Simulation summary

r²SCAN+U gives Sr2CoRuO6 [C2/m] a shear modulus of 71.2 GPa, a Young's modulus of 186 GPa, a Poisson ratio of 0.31, a density of 5.98 g/cm³, a hydrostatic bulk modulus of 162 GPa and a universal anisotropy index of 0.43.
r2SCAN gives GaNiCoHf [F-43m] a shear modulus of 84.0 GPa, a Young's modulus of 217 GPa, a Poisson ratio of 0.29, a density of 11 g/cm³, a hydrostatic bulk modulus of 171 GPa and a universal anisotropy index of 0.49.